Computed values

## orthorhombic Cr2CoC in Pnma
PBE results
E_form: -0.04 eV/atom